TiSi2C3 [R3m] by DFT-PBE => volume per atom 11.4 A^3/atom
TiFe5Al2 [I4_1/amd] by DFT (r2SCAN) => density ρ 6.19 g/cc, formation energy with respect to competing phases 46 meV/atom, cohesive energy Ec 4.60 eV/atom, Fermi-level density of states 0.57 per eV per atom
KH2F3 [Immm] by a symmetry test for piezoelectricity => max. harvester FoM e31,f²/ε 0.0 GPa, hydrostatic piezoelectric coefficient dh 0.0 pC/N, largest shear component of the piezoelectric tensor dij 0.0 pC/N, max. thickness-shear k² 0.0 %
corderoite (Hg3S2Cl2) by DFT (r2SCAN) => density ρ 6.60 g/cc, formation energy with respect to competing phases -64 meV/atom, cohesive energy Ec 1.96 eV/atom; vs measured: density 6.8 g/cm³ (single crystal)
Lu4O5S [P-3m1] by rev-vdW-DF2 => magnetic moment per atom 0.00 μ_B/atom
BaInO2Cl [P4mm] by DFT (r2SCAN) => ΔEf -2.22 eV/atom
PtCoO2 [R-3m], (0001) biaxial strain, ε = +4.5% by DFT-PBEsol => direction-averaged Drude plasma frequency 4.487 eV, intraband plasma energy for polarisation parallel to the basal plane 5.495 eV, product of resistivity and electron mean free path in the ab plane 15.28 10⁻¹⁶ Ω m², total energy per atom referenced to zero strain 51.76 meV/atom, mean in-plane normal stress in the tension-positive convention 16.76 GPa
BiSbTe3 [R-3m], nanosheet, 1L by PET-OMat-S+D3(BJ) (machine-learned potential) => cleavage energy Ecl 0.39 J m-2